Q: What does r²SCAN give for LiMgN (Pnma)?
A: The quadrupole coupling size (Mg) is 4.73 MHz, the highest NQR line (Mg) is 1.34 MHz, the field gradient Vzz (N) is 0.80 ×10²¹ V/m², the field gradient's asymmetry (N) is 0.03, the quadrupole coupling size (N) is 0.395 MHz and the highest NQR line (N) is 0.299 MHz.

Q: What does r²SCAN give for Ba6Ga2Sb (#71)?
A: The nearest neighbours (Ga–Ga) is 2.60 Å, the nearest neighbours (Ba–Ga) is 3.32 Å and the nearest neighbours (Ba–Sb) is 3.58 Å.